DFT results

amorphous Sb19S43Se38 by r2SCAN+rVV10 (remark: a learned potential made the glass; this method failed its lab check; its conductivities tend to be low) → Allen-Feldman thermal conductivity at 600 K 0.143 W m⁻¹ K⁻¹
amorphous 37Al$_2$O$_3$–34.2BaO–21.9SiO$_2$–6.8ZrO$_2$ (mol%) by r2SCAN+rVV10 (remark: a learned potential made the glass; this method failed its lab check; its conductivities tend to be low) → Allen-Feldman thermal conductivity at 600 K 0.811 W m⁻¹ K⁻¹
a-SiO$_{1.53}$N$_{0.313}$ by r2SCAN+rVV10 (remark: a learned potential made the glass; the cells have voids; this method failed its lab check; its conductivities tend to be low) → Allen-Feldman thermal conductivity at 600 K 1.23 W m⁻¹ K⁻¹
amorphous 87.6ZrO$_2$–12.4Ta$_2$O$_5$ (mol%) by r2SCAN+rVV10 (remark: a learned potential made the glass; this method failed its lab check; its conductivities tend to be low) → Allen-Feldman thermal conductivity at 100 K 0.466 W m⁻¹ K⁻¹, Allen-Feldman thermal conductivity at 150 K 0.658 W m⁻¹ K⁻¹, Allen-Feldman thermal conductivity at 200 K 0.797 W m⁻¹ K⁻¹, Allen-Feldman thermal conductivity at 250 K 0.895 W m⁻¹ K⁻¹, Allen-Feldman thermal conductivity at 400 K 1.05 W m⁻¹ K⁻¹, Allen-Feldman thermal conductivity at 500 K 1.10 W m⁻¹ K⁻¹
amorphous 81Y$_2$O$_3$–19Al$_2$O$_3$ (mol%) by r2SCAN+rVV10 (remark: a learned potential made the glass; this method failed its lab check; its conductivities tend to be low) → Allen-Feldman thermal conductivity at 100 K 0.478 W m⁻¹ K⁻¹, Allen-Feldman thermal conductivity at 150 K 0.655 W m⁻¹ K⁻¹, Allen-Feldman thermal conductivity at 200 K 0.773 W m⁻¹ K⁻¹, Allen-Feldman thermal conductivity at 250 K 0.851 W m⁻¹ K⁻¹, Allen-Feldman thermal conductivity at 400 K 0.966 W m⁻¹ K⁻¹, Allen-Feldman thermal conductivity at 500 K 1.00 W m⁻¹ K⁻¹
amorphous 67.5HfO$_2$–18.3Al$_2$O$_3$–7.1TiO$_2$–7.1ZrO$_2$ (mol%) by r2SCAN+rVV10 (remark: a learned potential made the glass; this method failed its lab check; its conductivities tend to be low) → Allen-Feldman thermal conductivity at 100 K 0.382 W m⁻¹ K⁻¹, Allen-Feldman thermal conductivity at 150 K 0.553 W m⁻¹ K⁻¹, Allen-Feldman thermal conductivity at 200 K 0.687 W m⁻¹ K⁻¹, Allen-Feldman thermal conductivity at 250 K 0.788 W m⁻¹ K⁻¹, Allen-Feldman thermal conductivity at 400 K 0.957 W m⁻¹ K⁻¹, Allen-Feldman thermal conductivity at 500 K 1.01 W m⁻¹ K⁻¹
a-Si$_{10}$Se$_{90}$ by r2SCAN+rVV10 (remark: a learned potential made the glass; this method failed its lab check; its conductivities tend to be low) → Allen-Feldman thermal conductivity at 600 K 0.126 W m⁻¹ K⁻¹
a-Zr$_{0.87}$Sc$_{0.13}$O$_{0.793}$N$_{0.762}$ by r2SCAN+rVV10 (remark: a learned potential made the glass; this method failed its lab check; its conductivities tend to be low) → Allen-Feldman thermal conductivity at 100 K 0.493 W m⁻¹ K⁻¹, Allen-Feldman thermal conductivity at 150 K 0.690 W m⁻¹ K⁻¹, Allen-Feldman thermal conductivity at 200 K 0.828 W m⁻¹ K⁻¹, Allen-Feldman thermal conductivity at 250 K 0.923 W m⁻¹ K⁻¹, Allen-Feldman thermal conductivity at 400 K 1.07 W m⁻¹ K⁻¹, Allen-Feldman thermal conductivity at 500 K 1.12 W m⁻¹ K⁻¹
amorphous 81In$_2$O$_3$–19Ga$_2$O$_3$ (mol%) by r2SCAN+rVV10 (remark: a learned potential made the glass; this method failed its lab check; its conductivities tend to be low) → Allen-Feldman thermal conductivity at 600 K 0.906 W m⁻¹ K⁻¹
a-Hf$_{0.78}$Y$_{0.22}$O$_{0.811}$N$_{0.719}$ by r2SCAN+rVV10 (remark: a learned potential made the glass; this method failed its lab check; its conductivities tend to be low) → Allen-Feldman thermal conductivity at 600 K 0.911 W m⁻¹ K⁻¹
amorphous 75.6ZnO–20.7HfO$_2$–3.6Ga$_2$O$_3$ (mol%) by r2SCAN+rVV10 (remark: a learned potential made the glass; this method failed its lab check; its conductivities tend to be low) → Allen-Feldman thermal conductivity at 600 K 0.811 W m⁻¹ K⁻¹
a-N$_{55}$Si$_{45}$ (ρ = 3.076 g/cm³) by r2SCAN+rVV10 (remark: a learned potential made the glass; this method failed its lab check; its conductivities tend to be low) → Allen-Feldman thermal conductivity at 100 K 0.525 W m⁻¹ K⁻¹, Allen-Feldman thermal conductivity at 150 K 0.873 W m⁻¹ K⁻¹, Allen-Feldman thermal conductivity at 200 K 1.14 W m⁻¹ K⁻¹, Allen-Feldman thermal conductivity at 250 K 1.35 W m⁻¹ K⁻¹, Allen-Feldman thermal conductivity at 400 K 1.69 W m⁻¹ K⁻¹, Allen-Feldman thermal conductivity at 500 K 1.81 W m⁻¹ K⁻¹